| formula | symmetry | case | method | remark | result |
|---|---|---|---|---|---|
| intermetallic NbCoAl | P$\bar{6}$2m | - | SevenNet-l3i5 (machine-learned potential) | doubtful: it relaxed to a cell whose proportions differ from the given one's by over 8% | bulk modulus K 191 GPa |
| iron platinum phosphide (Fe$_3$PtP$_8$) | P2/m | - | r²SCAN | - | calculated band gap 0.00 eV |
| magnesium scandium oxide (MgSc$_2$O) | R$\bar{3}$m | - | vdW-DF | - | E$_f$ -1.57 eV atom⁻¹ |
| TlCoNbSe3 | P21/m | - | r²SCAN | - | net magnetic moment μ 0.00 μB per atom |
| Ge$_4$S$_2$SeTe | Cm | - | GGA-PBEsol | - | cell volume per atom 21.8 Å³ per atom |
| distorted perovskite strontium hafnium sulfide | - | Al$_\text{Hf}$ defect, in the growth that favours it most | r2SCAN with HSE06 band edges | further charges may be stable | defect formation energy E^f for a mid-gap Fermi level 1.04 eV |
| silver sulfate | I$\bar{4}$2m | - | r²SCAN | signs depend on the cell's orientation | d14 coefficient 20.9 pC/N; d36 coefficient -10.6 pC/N |
| scandium aluminum nitride (ScAlN$_2$) | R$\bar{3}$m | at 4 GPa | r²SCAN | - | a-axis length 3.023 Å; c-axis lattice parameter 14.69 Å; volumetric mass density 4.282 g cm⁻³; average distance from each atom to its closest neighbor 2.104 Å; shortest center-to-vertex distance in the N coordination polyhedron 2.074 Å; d$_{max}$ from N to its first coordination shell 2.193 Å |
| (0001)-oriented Bi$_2$GeTe$_4$ surface | R$\bar{3}$m | - | r2SCAN+rVV10 | - | specific surface energy 0.15 J m⁻² |
| Zn$_2$Ge$_3$As$_2$Te | P$\bar{4}$m2 | - | r2SCAN+rVV10 | - | net magnetic moment μ 0.00 μB per atom |
| NbCoNiAl | F-43m | - | mBEEF | - | net magnetic moment μ 0.42 μB per atom |
| β-silicon nitride | - | B$_\text{Si}$–B$_\text{Si}$ complex | HSE | - | pair binding energy (> 0 is attractive) for Fermi energy at mid-gap -0.75 eV; pair binding energy (> 0 is attractive) for Fermi energy at the conduction band edge -0.75 eV |
| silicon ditelluride | I$\bar{4}$2d | - | G0W0 with spin-orbit coupling | - | calculated band gap 1.97 eV |
| (20$\bar{3}$)-oriented Sr$_2$Bi$_2$ZnTi$_3$O$_{12}$ surface | C2 | - | r²SCAN | - | specific surface energy 1.02 J m⁻² |
| strontium arsenide (SrAs) | Pbca | - | r2SCAN+rVV10 | - | magnitude of the As quadrupole coupling constant 218 MHz; highest zero-field quadrupole resonance frequency of the As nuclei 109 MHz |
| BaSi$_6$N$_8$ | Imm2 | - | r²SCAN | signs depend on the cell's orientation | electronic part of the linear electro-optic coefficient r$_{33}$ 0.99 pm/V; electronic part of the linear electro-optic coefficient r$_{23}$ -0.16 pm/V; electronic part of the linear electro-optic coefficient r$_{42}$ -0.15 pm/V; electronic part of the linear electro-optic coefficient r$_{51}$ -0.14 pm/V; electronic part of the linear electro-optic coefficient r$_{13}$ -0.14 pm/V |
| MnSb2O6Se | C2/c | - | r2SCAN+U | - | electron effective mass for density of states calculations 1.7 m_0; effective density of states at the conduction band edge at 300 K 5.6e+19 per cm³; splitting between the lowest CB and the next like-spin CB 0.00 eV; hole mass 15 m_0; m$_h$* (DOS) 14 m_0; VB effective density of states at 300 K 1.3e+21 per cm³ |
| intermetallic Mg$_3$Ru$_2$PtSn$_3$ | P$\bar{6}$2m | - | r²SCAN | - | closest Mg–Pt contact distance 2.63 Å; closest Mg–Ru contact distance 2.74 Å; closest Ru–Sn contact distance 2.85 Å |
| magnesium scandium oxide (MgSc$_2$O$_4$) | Fd$\bar{3}$m | valence-band holes | HSE06 + SOC | - | Seebeck coefficient (1e+18 cm⁻³ doping, 900 K) 871 uV/K; Seebeck coefficient (1e+19 cm⁻³ doping, 900 K) 673 uV/K; Seebeck coefficient (1e+20 cm⁻³ doping, 900 K) 475 uV/K; Seebeck coefficient (1e+21 cm⁻³ doping, 900 K) 278 uV/K |
| GeVF$_4$ | Pmn2$_1$ | - | r2SCAN+U | - | hole effective mass along the c axis 9.7 m_0; hole eff. mass (b direction) 13 m_0; m$_h$* along a 46 m_0 |
| Fe5Co2 | C2/m | - | r²SCAN | metallic, and in good metals electrons carry most of the heat | B/G 2.05; speed of longitudinal sound waves 6.24 km s⁻¹; shear wave velocity 3.40 km s⁻¹; average sound velocity 3.79 km s⁻¹; T$_{Debye}$ 500 K; lower limit of lattice thermal conductivity 1.4 W/(m K) |
| SnGeTe2 | Pm | Te 3d core level, reference: NiTe2, in space group 164 | r²SCAN | - | E$_B$ measured from E$_{VBM}$ 572.93 eV; core-level ΔE$_b$ 0.31 eV; core-level shift excluding final-state screening -0.10 eV; screening contribution to ΔE$_B$ 0.41 eV |
| copper silver phosphide (Cu$_3$AgP$_8$) | P2$_1$/c | - | GGA-PBEsol | - | bulk modulus K 97 GPa |
| LuSb2O4I | P4/mmm | - | r2SCAN shifted to the HSE06 gap + SOC | - | index of refraction at 589 nm for light polarized perpendicular to the c-axis 2.95; real part of the refractive index for E ∥ c at 589 nm 2.89 |